First-principles data

## Cd4Co in #87
PBEsol+DMFT results
electronic heat capacity coefficient γ: 7.425 mJ/(mol K²)

## Sc4ZrRu5 in #123
DFT-r2SCAN results
energy above hull: 8 meV/atom
cohesive energy: 5.94 eV/atom
states at Fermi level: 0.57 per eV per atom
unenhanced Sommerfeld coefficient: 13.5 mJ/(mol K²)
density: 7.81 g/cm³

## AuCo2Sn2 in #51
PBEsol+DMFT results
electronic heat capacity coefficient γ: 14.840 mJ/(mol K²)

## denningite-type MnTe2O5
r2SCAN+U results
vibrational entropy (50 K): 21.6 J/(mol K)
vibrational entropy (100 K): 60.0 J/(mol K)
vibrational entropy (200 K): 131.2 J/(mol K)
vibrational entropy (298 K): 188.8 J/(mol K)
vibrational entropy (600 K): 310.4 J/(mol K)
vibrational entropy (1000 K): 408.0 J/(mol K)

## Li2HgI4 in #111
DFT-PBEsol results
lowest optical phonon at the zone centre (negative if imaginary): 31.94 cm⁻¹
mean electronic relative permittivity: 4.534
mean linear thermal expansion coefficient at 300 K: 28.12 10⁻⁶/K
mean Grüneisen parameter at 300 K: 0.916
heat capacity at constant pressure at 300 K: 169.96 J/(mol K)
entropy at 298.15 K: 340.69 J/(mol K)

## TeO2 in #29
harmonic phonons in HSE06+D3 (as a correction to r2SCAN+rVV10's) results
ratio of the lowest phonon gap's upper edge to its lower (1 if there is no gap) by HSE06: 1.17
zero-point energy by HSE06: 63.4 meV per atom
vibrational entropy at 298 K by HSE06: 66.3 J/(mol K)
harmonic heat capacity at 298 K by HSE06: 58.2 J/(mol K)
measured: TeO2 (P41212): standard entropy = 17.7 cal/(mol K) (298 K), heat capacity = 63.9 J/(mol K) (298 K)

## NaCu3MnSe4 in #215
DFT-r2SCAN results
energy above hull: 75 meV/atom
cohesive energy: 3.40 eV/atom
states at Fermi level: 0.32 per eV per atom
unenhanced Sommerfeld coefficient: 6.75 mJ/(mol K²)
density: 4.89 g/cm³

## TiIrSi2 in #26
PBEsol+DMFT results
electronic heat capacity coefficient γ: 6.656 mJ/(mol K²)

## glassy La2O3-Al2O3-Ta2O5 (40 mol% Al2O3 and 5 mol% Ta2O5, balance La2O3)
r2SCAN+rVV10 results
remark: a learned potential made the glass
vibrational entropy at 300 K: 2.57 k_B per atom
zero-point energy: 66.9 meV/atom

## LaErO3 in #62
DFT-r2SCAN results
isochoric heat capacity (50 K): 24.5 J/(mol K)
isochoric heat capacity (100 K): 54.5 J/(mol K)
isochoric heat capacity (200 K): 89.5 J/(mol K)
isochoric heat capacity (298 K): 105.0 J/(mol K)
isochoric heat capacity (600 K): 119.0 J/(mol K)
isochoric heat capacity (1000 K): 122.5 J/(mol K)

## RuAl5 in I4/mcm
PBEsol+DMFT results
electronic heat capacity coefficient γ: 6.780 mJ/(mol K²)

## Sc2WRu5B2 in #127
DFT-r2SCAN results
energy above hull: 0.0 meV/atom
cohesive energy: 6.56 eV/atom
states at Fermi level: 0.60 per eV per atom
unenhanced Sommerfeld coefficient: 14.1 mJ/(mol K²)
density: 9.95 g/cm³
formation energy with spin-orbit coupling: -0.569 eV/atom